Simulation summary

- orthorhombic Cd3 S1 Se4 Zn2 [Imm2]: DFT-PBEsol conventional cell volume 500.0 Å³, number of formula units Z 2
- orthorhombic Au3 In4 N5 Sr8 [Immm]: DFT-r2SCAN conventional cell volume 949.2 Å³, number of formula units Z 2, volume per atom 23.73 Å³
- tetragonal Bi1 O6 Rb1 Ru2 [P4/mmm]: DFT-PBE conventional cell volume (Z = 1) 125.5 Å³
- Sr2CrNbO6 [I4/m]: r²SCAN+rVV10 conventional cell volume (20 atoms) 242.2 Å³
- tetragonal Hf2 N5 Nb2 Ti1 [I4mm]: PET-OMAD-S (machine-learned potential) conventional cell volume 213.8 Å³, number of formula units Z 2
- NiCu3 [P4/mmm]: PET-OMat-S (machine-learned potential) conventional cell volume (4 atoms) 45.88 Å³
- trigonal ordered TiS$_{0.5}$Se$_{1.5}$ [P3m1]: GFN1-xTB (tight binding) (remark: doubtful: it relaxed to a cell whose proportions differ from the given one's by over 8%) conventional cell volume (6 atoms) 112.2 Å³
- orthorhombic Ge8 Mn11 [Pnma]: DFT-r2SCAN conventional cell volume (76 atoms) 1072 Å³
- tetragonal Ca1 Cu2 P1 Si1 [I4mm]: DFT-HSE06 conventional cell volume 159.5 Å³, number of atoms in the cell 10
- orthorhombic Al3 As2 In1 Sb2 [Amm2]: SevenNet-0 (machine-learned potential) conventional cell volume (16 atoms) 449.4 Å³
- Cu2Ga3 [P-3m1]: DFT-HSE06 conventional cell volume (5 atoms) 77.15 Å³, volume per atom 15.43 Å³
- Ru2CB [R-3m]: DFT-r2SCAN conventional cell volume (hexagonal axes) 120.9 Å³, number of formula units Z 3
- MoAlB MAB phase [Cmcm]: DFT-PBEsol conventional cell volume (Z = 4) 137.4 Å³
- NbCuZn2 [P4/mmm]: DFT-PBEsol conventional cell volume (4 atoms) 55.63 Å³, volume per atom 13.91 Å³
- TiMo2Si5Ge [C2]: PET-OMat-S (machine-learned potential) conventional cell volume 251.5 Å³, number of atoms in the cell 18, volume per atom 13.97 Å³
- Ta6C5Te [P-3m1]: DFT-r2SCAN conventional cell volume 151.3 Å³, number of atoms in the cell 12
- CaNi2Ga [R-3m]: DFT-r2SCAN conventional cell volume (hexagonal axes) 553.3 Å³, number of formula units Z 9
- tetragonal O4 Sr2 V1 [I4/mmm]: r²SCAN+U conventional cell volume 370.2 Å³, number of atoms in the cell 28
- tetragonal F7 K3 Ti1 [P4/mbm]: DFT-PBE conventional cell volume 374.2 Å³, number of atoms in the cell 22, volume per atom 17.01 Å³
- orthorhombic Mo1 O8 V2 [Cmm2]: r²SCAN+rVV10 conventional cell volume 283.1 Å³, number of atoms in the cell 22, volume per atom 12.87 Å³
- La2RhPd [P4/mmm]: PET-OMat-S (machine-learned potential) conventional cell volume 96.20 Å³, number of formula units Z 1, volume per atom 24.05 Å³
- orthorhombic Ag3 Al2 La1 [Cmmm]: DFT-r2SCAN conventional cell volume (Z = 2) 241.9 Å³
- tetragonal Ag1 Al1 Cu2 Te4 [I$\bar{4}$2m]: DFT-PBEsol conventional cell volume (16 atoms) 430.3 Å³
- tetragonal Au1 Pt1 Sr2 [P4/mmm]: DFT-HSE06 conventional cell volume (4 atoms) 106.4 Å³
- Na(NH3)2NH2 [C2221]: r²SCAN+rVV10 conventional cell volume 374.4 Å³, number of atoms in the cell 48
- Heusler Mn$_2$VAl [Fm$\bar{3}$m]: LAK conventional cell volume 235.5 Å³, number of atoms in the cell 16
- hexagonal In1 P1 [P6$_3$/mmc]: SevenNet-l3i5 (machine-learned potential) conventional cell volume (4 atoms) 86.90 Å³
- monoclinic S3 Ti1 [P2$_1$/m]: r²SCAN+D4 conventional cell volume 149.6 Å³, number of formula units Z 2
- trigonal Ge1 Ni4 Si1 Sr2 [P$\bar{3}$m1]: DFT-r2SCAN conventional cell volume (8 atoms) 149.3 Å³
- tetragonal Al1 La2 Pt4 Si3 [P$\bar{4}$m2]: DFT-r2SCAN conventional cell volume 185.4 Å³, number of atoms in the cell 10
- cubic Ge1 Sb3 Zn4 [Pm$\bar{3}$m]: PET-OMAD-S (machine-learned potential) conventional cell volume 167.1 Å³, number of atoms in the cell 8
- ZnGeO3 [R3m]: rev-vdW-DF2 conventional cell volume (hexagonal axes) 178.3 Å³, number of formula units Z 3